Computed values

According to DFT (r2SCAN), YBi(PO4)2 (I-4m2) has a per-axis u_rms of O at T = 0 K of 5.8 pm, a per-axis u_rms of O at T = 300 K of 9.0 pm, a per-axis u_rms of P at T = 0 K of 3.9 pm, a per-axis u_rms of P at T = 300 K of 6.6 pm, a per-axis u_rms of Y at T = 0 K of 3.5 pm and a per-axis u_rms of Y at T = 300 K of 6.9 pm.

At the DFT (r2SCAN) level, La3PdGa10 (Pmmm) shows a (ρλ)_max (worst transport axis) of 74.0 ×10⁻¹⁶ Ω m².

At the r²SCAN+SOC level, free carriers (electrons) in Li2SnTeO6 (Pnn2) shows a maximum power factor per unit relaxation time (PF/τ) at 300 K of 2.8 ×10¹⁰ W/(m K² s), a maximum power factor per unit relaxation time (PF/τ) at 600 K of 7.6 ×10¹⁰ W/(m K² s) and a maximum power factor per unit relaxation time (PF/τ) at 900 K of 14 ×10¹⁰ W/(m K² s).

At the r²SCAN+U level, NiV5(PO4)6 (P1) shows a mean Ni Bader volume of 8.7 Å3, a mean V Bader volume of 8.3 Å3, a mean P Bader volume of 2.8 Å3 and a mean O Bader volume of 14.8 Å3.

At the DFT (r2SCAN) level, SrCa2GaO (P4/mmm) shows an O-site Vzz of -0.24 ×10²¹ V/m², an oxygen electric field gradient (EFG) asymmetry parameter of 0.00, an O NQCC (absolute value) of 0.148 MHz and a highest nuclear quadrupole resonance frequency of oxygen of 0.044 MHz.

According to PET-OMAD-S (machine-learned potential), Ag2ZnSnS4 (I-42m) (-1% biaxial strain in the (110) plane) (remark: without LO-TO splitting) has a highest-frequency Γ mode without LO–TO splitting of 331 1/cm.

According to DFT (r2SCAN), Sr3Pd4Ga2 (C2/m) has a plasma frequency ωp of 4.02 eV, an rms Fermi velocity ⟨v_F²⟩^(1/2) of 5.68 ×10⁵ m/s, a resistivity–mean free path product (ρλ) of 18.7 ×10⁻¹⁶ Ω m², a lowest Drude plasma frequency of 2.19 eV, a largest principal value of ωp of 5.58 eV and a resistivity scaling figure of merit ρλ for the best axis of 10.9 ×10⁻¹⁶ Ω m².

At the DFT (r2SCAN) level, KAgSeO4 (P31c) shows an O 2p PDOS per atom integrated over occupied states of 4.9 and an O 2p-band center vs. VBM (occupied states) of -2.98 eV.

At the DFT-PBEsol level, CaMgZn2In (I-4m2) shows a mean density of states in a window of roughly ±0.2 eV centred on EF of 0.483 states/eV per atom.

At the DFT (r2SCAN) level, LiAg2Bi3S6 (C2/m) shows an E above hull of 8 meV per atom, a cohesive energy per atom of 3.15 eV/atom, a density of 6.54 g/cm³ and a spin-orbit-corrected formation energy per atom of -0.407 eV/atom.

At the r²SCAN+rVV10 level, KSr2As (R-3m) shows a majority-minus-minority spin polarisation of the current of 5 %, a root mean square Fermi velocity of 5.11 10⁵ m/s, a smallest principal value of the plasma frequency tensor of 1.45 eV, a ρλ of 38.5 10⁻¹⁶ Ω m², a product of bulk resistivity and mean free path along the most favourable axis of 28.8 10⁻¹⁶ Ω m² and a ρ × λ (worst-case axis) of 119.3 10⁻¹⁶ Ω m².

At the r²SCAN+rVV10 shifted to the HSE06 gap level, C10H11CdNO8 (P-1) shows a lowest photon energy with direct absorption coefficient α_dir ≥ 1 μm⁻¹ of 3.82 eV, a calculated absorption edge offset above Eg of 0.05 eV, a lowest photon energy with direct absorption coefficient α_dir ≥ 10 μm⁻¹ of 4.06 eV, an α_direct at λ = 589 nm of 0.00 per μm and a theoretical maximum power conversion efficiency of a 0.5 μm thick solar cell from direct absorption of 0.2 %.

According to DFT (r2SCAN), a substitutional bromine impurity at the selenium site (site 1 of 8) in ordered Cd0.875Zn0.125Se (Cm) (1/16 substitution) has an a of 29.21 Å, a lattice parameter b of 4.310 Å, a unit cell dimension c of 7.522 Å, an average distance from the dopant site to its 4 nearest neighbors of 2.869 Å and a ΔV_atom/V_atom of 2.047 %.

At the DFT-PBEsol level, Ba2PbF6 (Immm) (+1.6% (010) biaxial strain) shows a volume of 19 Å^3/atom.

At the r²SCAN+SOC level, hole carriers in sodium cyanamide (Na2CN2) (C2/m) shows an absolute Seebeck coefficient S(T = 900 K) at doping level N = 1e+18 cm⁻³ of 895 μV K⁻¹, an absolute Seebeck coefficient S(T = 900 K) at doping level N = 1e+19 cm⁻³ of 697 μV K⁻¹, an absolute Seebeck coefficient S(T = 900 K) at doping level N = 1e+20 cm⁻³ of 498 μV K⁻¹ and an absolute Seebeck coefficient S(T = 900 K) at doping level N = 1e+21 cm⁻³ of 302 μV K⁻¹.

According to dielectric-dependent PBE0, amorphous Hf0.8Ga0.2O1.9 on GaN (remark: a learned potential made the glass) has a calculated gate dielectric bandgap of 5.72 eV.

At the r²SCAN+D3(BJ) level, P3S3O2 (I4/mmm) shows an enthalpy of formation of -0.2 eV/atom.

According to DFT (r2SCAN), the (011) facet of yttrium hydroxide sulfate (Y(SO4)(OH)) (P21/c) (top layer O (out of SO), then O (out of YO), half a layer of H, Y (out of YO), 2 O, S (out of SO) and 2 O, from the bulk band edges) has a surface ionization potential (IP) of 7.6 eV.

At the DFT (r2SCAN) level, Rh2CoSn (I4/mmm) shows a size of the spin moment per rhodium atom with spin-orbit interaction included of 0.38 μ_B, a size of the spin moment per cobalt atom with spin-orbit interaction included of 2.12 μ_B and a total spin magnetic moment with spin-orbit coupling of 2.74 μB per formula unit.

According to hybrid DFT (HSE06), WRu3Si4 (R3) (on the lattice of WRu3Ge4) has a lowest q = 0 optical phonon frequency ν_opt (minus sign if imaginary) of 118.4 1/cm.

At the r²SCAN+U shifted to the HSE06 gap level, Ca2CrRuO6 (P21/c) shows a refractive index at 589 nm for light polarized almost perpendicular to the bc plane of 3.31, a refractive index for 589 nm light polarised parallel to the b-axis of 3.36 and a principal index of refraction at λ = 589 nm with vibration direction 7° from c of 3.37.

At the DFT (r2SCAN) level, the (101) surface of Nb4N5 (I4/m) (ending in N over Nb) shows an isotropic surface stress f (tensile positive) of -1.1 N/m.

According to hybrid DFT (HSE06), DyMnO3 (Pnma) (remark: 4f moments left out) has a largest sphere-integrated Mn moment magnitude of 3.32 μ_B.

At the DFT (r2SCAN) level, Fe3Ir4 (C2/m) shows a shear modulus of elasticity of 136 GPa and a modulus of elasticity of 347 GPa.

At the DFT (r2SCAN) level, a configurationally random alloy of CaMoxSe1−xO4 (x = 0.25) (I41/a) shows a ΔH_mix of 0.0 meV per atom, an interaction parameter Ω of -0.001 eV per shared site, a density of 4.13 g/cm³ and a departure of the cell volume from Vegard's law (positive if larger) of 0.1 %.

At the r²SCAN+rVV10 with HSE06 band edges level, BaZrO3(110) on top of P2O5(100) shows a ΔEv (BaZrO3 relative to P2O5) of 2.06 eV and a ΔEc (BaZrO3 relative to P2O5) of -0.86 eV.

At the r²SCAN+rVV10 level, NaGaSeS (Cc) shows a Ga NQCC (absolute value) of 17.1 MHz, a highest nuclear quadrupole resonance frequency of gallium of 8.62 MHz, a Se-site Vzz of -20.9 ×10²¹ V/m², a selenium electric field gradient (EFG) asymmetry parameter of 0.97, a S-site Vzz of -9.36 ×10²¹ V/m² and a sulfur electric field gradient (EFG) asymmetry parameter of 1.

According to MACE-MPA-0 (machine-learned potential), In2Al3GaAs4Sb2 (Cm) has a bulk elastic modulus of 54 GPa.

According to WC, SrZrO2Se (P4mm) has a calculated direct band gap of 2.682 eV.

According to DFT (r2SCAN), MgMnSe2 (P-4m2) has a bulk elastic modulus of 51 GPa.

According to DFT (r2SCAN), Ba3Sn2SbO9(0001) (P-3m1) has a surface ionization potential (IP) of 4.3 eV.

At the r²SCAN+rVV10 level, C28H22Ag2Cl2O8 (P-1) shows a mean Ag Bader volume of 19.1 Å3, a mean H Bader volume of 6.2 Å3, a mean C Bader volume of 10.5 Å3, a mean O Bader volume of 16.4 Å3 and a mean Cl Bader volume of 5.4 Å3.